HSE06 run on a-La2O3, Fe-on-La substitution, mean over sites (remark: this method missed its lab check; a learned potential made the glass; only 1 of 5 sites gave a value) finished: unrelaxed charge transition level from E_VBM, 0 → +1 in the 0 geometry = -0.02 eV, vertical charge transition level below the CBM, charge 0 to +1 = 4.83 eV
GFN1-xTB (tight binding) run on Pt2NbSSe5 (space group No. 156), at 3 GPa finished: volume = 16.9 Å³/atom
HSE03 run on intermetallic MoNiGa (space group No. 189) finished: mean density of states in a window of roughly ±0.2 eV centred on EF = 0.935 states/eV per atom
r²SCAN with HSE06 band edges run on barium phosphide BaP8 (space group No. 2), interstitial H finished: ε(-/+) − Ev = 1.00 eV, Ec − ε(-/+) = 0.44 eV
PET-OMat-S (machine-learned potential) run on intermetallic LaCaNi4In2 (space group No. 187) finished: volume = 19.9 Å³/atom
r²SCAN run on zinc titanium nitride ZnTiN2 (space group No. 166) finished: calculated Eg = 0.81 eV
r²SCAN+SOC run on AgZnAsO4 (space group I-4), holes finished: peak relaxation-time-normalized power factor at 300 K = 27 ×10¹⁰ W/(m K² s), peak relaxation-time-normalized power factor at 600 K = 42 ×10¹⁰ W/(m K² s), peak relaxation-time-normalized power factor at 900 K = 43 ×10¹⁰ W/(m K² s)
r²SCAN+rVV10 run on ruthenium(0001)/tin disulfide monolayer contact (remark: the sheet didn't stay whole) finished: unrelaxed work of adhesion = 6.15 J m⁻², interfacial spacing = 1.79 angstrom, work function Φ of the contact = 5.14 eV, VL shift on addition of the two-dimensional layer = 0.745 eV
HSE06+SOC run on mercury zinc telluride HgZnTe2 (space group No. 31), conduction electrons finished: 900 K Seebeck coefficient when doped to 1e+18 carriers per cubic centimeter = -299 μV/K, 900 K Seebeck coefficient when doped to 1e+19 carriers per cubic centimeter = -138 μV/K
r²SCAN run on calcium iron nickel phosphide Ca2FeNi3P4 (space group No. 115) finished: avg. Bader vol. (Ca) = 12.2 Å³, avg. Bader vol. (Fe) = 11.9 Å³, avg. Bader vol. (Ni) = 12.5 Å³, avg. Bader vol. (P) = 18.0 Å³
r²SCAN run on potassium zirconium tungsten oxide K2ZrW3O12 (space group No. 166) finished: abs(CQ) for Zr = 4.38 MHz, Zr NQR frequency ν_NQR (highest line) = 1.31 MHz, Vzz(W) = -24.3 ×10²¹ V/m², asymmetry parameter η of the W EFG tensor = 0.53
r²SCAN run on Nb3NiB7 (space group Cmcm) finished: electronic density of states at the Fermi level N(EF) = 0.33 per eV per atom
PET-MAD-S 1.6 (machine-learned potential) run on Al4AgZnAu4Sr2 (space group No. 12) finished: lowest zone-centre optic mode frequency (negative when imaginary) = 38.87 cm-1
HSE06 run on C10H11ClN3O4P (space group No. 2) finished: calculated min. direct gap = 3.71 eV, calculated band gap including spin-orbit coupling = 3.54 eV
r²SCAN run on strontium silver gallium germanide Sr2AgGa4Ge3 (space group No. 115) finished: NN Ga–Ge separation = 2.54 angstrom, NN Ag–Ga separation = 2.65 angstrom, NN Sr–Ag separation = 3.43 angstrom
r²SCAN+rVV10 shifted to the HSE06 gap run on SrTlPO4 (space group No. 11) finished: threshold energy for direct absorption of 1 per micrometer = 5.50 eV, calculated optical absorption onset relative to Eg = 0.02 eV, threshold energy for direct absorption of 10 per micrometer = 5.74 eV, α at 589 nm (direct transitions only) = 0.00 per μm, ideal PCE at 0.5 μm absorber thickness (direct transitions only) = 0.0 %